Zn3P2S8 (P-4n2, no. 118), V_S center, 8i site at (0.03, 0.24, 0.37) | r2SCAN with HSE06 band edges (remark: further charges may be stable) | zero-phonon line (ZPL) for electron capture at q = +1: 2.76 eV | structural relaxation energy after a defect of charge +1 captures an electron: 0.91 eV | average phonon energy ⟨ħω⟩ for electron trapping at a defect of charge +1: 41 meV | Huang–Rhys factor (lower bound) for electron capture in the +1 charge state: 22.0 | classical electron capture barrier ΔEb (initial charge +1): 0.94 eV | luminescence band maximum for radiative capture of an electron by the defect with charge +1: 1.85 eV
CdMg2SeS2 (Cmc21, no. 36), N_S center | r2SCAN+rVV10 with HSE06 band edges | zero-phonon line (ZPL) for electron capture at q = 0: 2.57 eV | structural relaxation energy after a defect of charge 0 captures an electron: 0.50 eV | average phonon energy ⟨ħω⟩ for electron trapping at a defect of charge 0: 37 meV | Huang–Rhys factor (lower bound) for electron capture in the 0 charge state: 13.6 | classical electron capture barrier ΔEb (initial charge 0): 2.10 eV | luminescence band maximum for radiative capture of an electron by the defect with charge 0: 2.06 eV
BaSbO2Cl (Cmcm, no. 63), Fe_Sb center | r2SCAN with HSE06 band edges | ZPL energy for hole capture by the -1 charge state: 2.20 eV | reorganisation energy λ for hole capture by a centre of charge -1: 1.15 eV | avg. phonon energy (h⁺ capture at q = -1): 58 meV | Huang–Rhys factor (lower bound) for hole capture in the -1 charge state: 19.7 | classical barrier for nonradiative hole capture in charge state -1: 0.24 eV | photoluminescence peak energy for radiative recombination of a valence-band hole with the defect in charge state -1: 1.05 eV
MgZnSe2 (Pmc21), Li on Mg's site | r2SCAN+rVV10 with HSE06 band edges (remark: further charges may be stable) | zero-phonon line (ZPL) for electron capture at q = 0: 2.40 eV | structural relaxation energy after a defect of charge 0 captures an electron: 0.38 eV | average phonon energy ⟨ħω⟩ for electron trapping at a defect of charge 0: 29 meV | Huang–Rhys factor (lower bound) for electron capture in the 0 charge state: 12.9 | classical electron capture barrier ΔEb (initial charge 0): 2.71 eV | luminescence band maximum for radiative capture of an electron by the defect with charge 0: 2.03 eV
LaKTe2 (R-3m, no. 166), V_La center | r2SCAN+rVV10 with HSE06 band edges (remark: further charges may be stable) | zero-phonon line (ZPL) for electron capture at q = -2: 0.97 eV | structural relaxation energy after a defect of charge -2 captures an electron: 0.35 eV | average phonon energy ⟨ħω⟩ for electron trapping at a defect of charge -2: 15 meV | Huang–Rhys factor (lower bound) for electron capture in the -2 charge state: 24.0 | classical electron capture barrier ΔEb (initial charge -2): 0.27 eV | luminescence band maximum for radiative capture of an electron by the defect with charge -2: 0.62 eV
lithium orthothioborate (Pnma, no. 62), V_S center, 4c (0.3, 0.25, 0.16) | r2SCAN with HSE06 band edges | zero-phonon line (ZPL) for electron capture at q = +1: 2.26 eV | structural relaxation energy after a defect of charge +1 captures an electron: 1.61 eV
4H-carborundum, Sn_C center, 2b site (1/3, 2/3, 0.44) | r2SCAN with HSE06 band edges | zero-phonon line (ZPL) for electron capture at q = +1: 2.03 eV | structural relaxation energy after a defect of charge +1 captures an electron: 0.31 eV | average phonon energy ⟨ħω⟩ for electron trapping at a defect of charge +1: 84 meV | Huang–Rhys factor (lower bound) for electron capture in the +1 charge state: 3.7 | classical electron capture barrier ΔEb (initial charge +1): 2.38 eV | luminescence band maximum for radiative capture of an electron by the defect with charge +1: 1.72 eV
InZn2AgTe4 (I-42m, no. 121), V_Te center | r2SCAN+rVV10 with HSE06 band edges | zero-phonon line (ZPL) for electron capture at q = +2: 1.13 eV | structural relaxation energy after a defect of charge +2 captures an electron: 1.10 eV | average phonon energy ⟨ħω⟩ for electron trapping at a defect of charge +2: 7 meV | Huang–Rhys factor (lower bound) for electron capture in the +2 charge state: 151.3 | classical electron capture barrier ΔEb (initial charge +2): 0.00 eV